| compound | symmetry | method | result |
|---|---|---|---|
| rock-salt KBr | Fm-3m | r2SCAN+rVV10 | average phonon frequency of the K atoms 115 1/cm; average phonon frequency of the Br atoms 78 1/cm |
| monoclinic CuSe$_2$Br | P2$_1$/c | r2SCAN+rVV10 | average phonon frequency of the Cu atoms 130 1/cm; average phonon frequency of the Se atoms 147 1/cm; average phonon frequency of the Br atoms 106 1/cm |
| eldfellite-type NaVS$_2$O$_8$ | - | r2SCAN+U | average phonon frequency of the Na atoms 145 1/cm; average phonon frequency of the V atoms 296 1/cm; average phonon frequency of the S atoms 683 1/cm; average phonon frequency of the O atoms 515 1/cm |
| orthorhombic BiCu$_2$O$_6$P | Pnma | r²SCAN | average phonon frequency of the Bi atoms 104 1/cm; average phonon frequency of the Cu atoms 202 1/cm; average phonon frequency of the P atoms 624 1/cm; average phonon frequency of the O atoms 470 1/cm |
| triclinic V$_2$Lu$_2$O$_7$ | P1 | r2SCAN+U | average phonon frequency of the Lu atoms 131 1/cm; average phonon frequency of the V atoms 360 1/cm; average phonon frequency of the O atoms 416 1/cm |
| Y3AuS6 | P-1 | r²SCAN | average phonon frequency of the Y atoms 137 1/cm; average phonon frequency of the Au atoms 113 1/cm; average phonon frequency of the S atoms 241 1/cm |
| Pd7Se4 | P21212 | r²SCAN | average phonon frequency of the Pd atoms 125 1/cm; average phonon frequency of the Se atoms 167 1/cm |
| Rb2NiO2 | I4/mmm | r2SCAN+U | average phonon frequency of the Rb atoms 82 1/cm; average phonon frequency of the Ni atoms 202 1/cm; average phonon frequency of the O atoms 341 1/cm |
| rhombohedral SnMnTe$_2$ | R-3m | r2SCAN+rVV10 | average phonon frequency of the Mn atoms 116 1/cm; average phonon frequency of the Sn atoms 79 1/cm; average phonon frequency of the Te atoms 86 1/cm |
| tetragonal GaAgSe$_2$ | P-4m2 | r2SCAN+rVV10 | average phonon frequency of the Ag atoms 75 1/cm; average phonon frequency of the Ga atoms 170 1/cm; average phonon frequency of the Se atoms 154 1/cm |
| triclinic PtNi$_7$Si$_8$ | P-1 | r²SCAN | average phonon frequency of the Ni atoms 206 1/cm; average phonon frequency of the Pt atoms 129 1/cm; average phonon frequency of the Si atoms 310 1/cm |
| cubic GaNi$_2$O$_4$ | Fd-3m | r2SCAN+U | ⟨ω$_{ph}$⟩ 345 1/cm; Debye temperature θ$_D$ from the average phonon frequency 663 K; largest gap in the vibrational density of states (VDOS) 34 1/cm; energy of zero-point lattice vibrations 64.2 meV/atom; specific isochoric heat capacity c$_v$ at T = 298 K 0.544 J/(g K) |